an independent-particle absorption spectrum (r2SCAN, shifted to HSE06's gap) gives AgNbMoO6 (space group P21) a refractive-index anisotropy at 589 nm of 0.169, a real part of the complex refractive index at 589 nm of 2.49 and a calculated optical absorption edge minus bandgap of 0.15 eV.

an independent-particle absorption spectrum (r2SCAN, shifted to HSE06's gap) predicts that Sn₃O₄ (tritin tetraoxide) (space group Aea2) has a refractive-index anisotropy at 589 nm of 0.116, a real part of the complex refractive index at 589 nm of 2.42 and a calculated optical absorption edge minus bandgap of 0.82 eV.